{"formula": "Dy2TiO5", "sg": "Pnma", "case": "at 300 K", "xc": "r²SCAN", "lattice thermal conductivity κL [W m-1 K-1]": 7.5, "lattice thermal conductivity κl in the absence of isotopic disorder [W m-1 K-1]": 7.5, "polycrystalline lattice thermal conductivity (100 nm grain size) [W m-1 K-1]": 4.2, "lattice thermal diffusivity αL [mm²/s]": 3.1, "ρc_v [MJ/(m³ K)]": 2.40, "heat-capacity-weighted mean anharmonic linewidth relative to frequency (%)": 2.1}
{"formula": "tetragonal Ga3Re", "sg": "P4_2/mnm", "xc": "r²SCAN", "calculated band gap in the presence of spin-orbit coupling [eV]": 0.00}
{"formula": "monoclinic Cs2Li2Te4Th", "sg": "C2/m", "xc": "r2SCAN + spin-orbit coupling", "spin splitting of the valence band [meV]": 0.00, "linear spin-splitting coefficient for holes [eV Å]": 0.00, "spin splitting ΔCB [meV]": 0.00, "conduction band spin splitting parameter αc [eV Å]": 0.00}
{"formula": "Sn(O1−xTex)2 (x = 0.0625)", "sg": "P4_2/mnm", "case": "random alloy", "xc": "r²SCAN", "remark": "The cell didn't keep the structure that is given, since its atoms moved up to 2.2 Å from their sites, so its values are those of a distorted form; The semilocal gap was 1.58 eV narrower at other k-points than at the end members' valleys, so the gap is too wide by about that", "mixing enthalpy ΔH_mix [meV per atom]": 187.3, "interaction parameter Ω [eV per shared site]": 4.795, "volumetric mass density [g/cc]": 6.85, "unit-cell volume increase over the Vegard value [%]": 1.7}
{"formula": "monoclinic Ca4O5Sr(101)", "sg": "C2/m", "case": "Ca4O5Sr termination above Ca4O5Sr, from the bulk band edges", "xc": "r²SCAN", "valence band maximum below the vacuum level [eV]": 4.2}
{"formula": "monoclinic C4H4CdCl2N6", "sg": "C2/c", "xc": "r2SCAN+rVV10 shifted to the HSE06 gap", "threshold energy for direct absorption of 1 per micrometer [eV]": 5.69, "calculated offset of the absorption onset above the band gap [eV]": 0.23, "threshold energy for direct absorption of 10 per micrometer [eV]": 6.21, "linear absorption coefficient (direct transitions, 589 nm) [per μm]": 0.00, "ideal solar conversion efficiency of a 0.5 micron thick PV cell without phonon-assisted absorption [%]": 0.0}
{"formula": "Ba11Sr3", "sg": "C2/m", "case": "Ca substituting for Sr (12-fold site), 1 in 6", "xc": "BEEF-vdW", "remark": "doubtful: it includes the strain energy of another functional's geometry", "substitution energy E_sub [eV]": 0.0}
{"formula": "triclinic C14H12INTe", "sg": "P-1", "xc": "r2SCAN+rVV10", "mean atomic volume [Å³ per atom]": 12}
{"formula": "Mo2AlSi3", "sg": "P3112", "case": "(0001) surface", "xc": "r²SCAN", "γ_surf [J/m2]": 2.3}
{"formula": "rhombohedral Ag9Bi2Ca", "sg": "R-3m", "xc": "r²SCAN", "interband ε2 at 0.5 eV": 116, "interband ε2 at 0.75 eV": 61, "interband ε2 at 1 eV": 43, "interband ε2 at 1.25 eV": 37, "interband ε2 at 1.5 eV": 30, "interband ε2 at 2 eV": 13}
{"formula": "monoclinic AlSe (aluminum monoselenide)", "sg": "C2/m", "case": "for T = 600 K", "xc": "r2SCAN+rVV10", "v_median of heat carriers along the axis of smallest κ [km s⁻¹]": 0.96, "κ-weighted median phonon lifetime for transport along the least conductive direction [ps]": 17}
{"formula": "rhombohedral CGeTi2", "sg": "R-3m", "xc": "r²SCAN", "free-carrier plasma energy without interband screening [eV]": 4.58, "lowest bare plasma energy over all polarisations [eV]": 3.75, "lowest bulk plasmon energy [eV]": 17.02, "solar absorptance of an opaque sample [%]": 46, "T_vis of a 10 nm film [%]": 23, "spectral width of the indefinite-permittivity range [eV]": 0.00}
{"formula": "orthorhombic PRu2V", "sg": "Cmcm", "xc": "r²SCAN", "3d orbital population per V atom (occupied states)": 3.8, "V 3d-band center vs. EF (occupied states) [eV]": -2.13, "4d orbital population per Ru atom (occupied states)": 7.3, "Ru 4d-band center vs. EF (occupied states) [eV]": -3.11, "3p orbital population per P atom (occupied states)": 3.4, "P 3p-band center vs. EF (occupied states) [eV]": -5.76}
{"formula": "monoclinic C16H12N4O4Zn", "sg": "C2/c", "xc": "r2SCAN+rVV10 shifted to the HSE06 gap", "threshold energy for direct absorption of 1 per micrometer [eV]": 4.09, "calculated offset of the absorption onset above the band gap [eV]": 0.04, "threshold energy for direct absorption of 10 per micrometer [eV]": 4.59, "linear absorption coefficient (direct transitions, 589 nm) [per μm]": 0.00, "ideal solar conversion efficiency of a 0.5 micron thick PV cell without phonon-assisted absorption [%]": 0.0}
{"formula": "Nd2HgO4", "sg": "C2/m", "case": "(311) surface, ending in 0.5 O (out of NdO) over half a plane of Hg, O, NdO0.5 (out of NdO) and NdO, from the bulk band edges", "xc": "HSE06", "remark": "4f levels left out", "surface EA [eV]": 2.6}
{"formula": "tetragonal Ba3F2Mn2O5", "sg": "I4/mmm", "xc": "r2SCAN+U", "net magnetic moment μ [μB per atom]": 0.0}